Simulation summary

Within HSE06 hybrid DFT, SrRhF6 (R-3) (remark: doubtful: it relaxed to a cell whose proportions differ from the given one's by over 8%) is found to have a ΔHf of -2.61 eV/atom.
Within rev-vdW-DF2, SnGeSe4 (C2/m) is found to have a reflectivity R(λ = 589 nm) of 36.18 %, an index of refraction at 589 nm of 3.705, an extinction coefficient at 589 nm of 1.042, an index of refraction at 193 nm of 0.985 and an extinction coefficient at 193 nm of 2.373.